| compound | space group | case | theory | remark | result |
|---|---|---|---|---|---|
| tetragonal CuY$_3$ | P4/mmm | - | DFT (r2SCAN) | - | ΔH$_f$ -0.06 eV/atom |
| hexagonal BiGa$_3$ | P6$_3$/mmc | (10$\bar{1}$0) surface plane, 17.1 Å film | DFT (PBEsol) | doubtful | density of states within about 0.2 eV of the Fermi energy 0.366 states/eV per atom |
| hexagonal Pt$_2$RhMg$_3$Y$_3$ | P$\bar{6}$2m | - | DFT (r2SCAN) | - | perceptual lightness L* 77; CIE 1976 a* coordinate 4; colour coordinate b* 4; chroma C* 6 |
| tetragonal Zn$_8$Fe$_4$Hf | I4/mmm | - | DFT (r2SCAN) | - | density of states at the Fermi level with spin-orbit coupling 0.62 per eV per atom; spin-orbit-corrected cohesive energy E$_{coh}$ 2.80 eV/atom |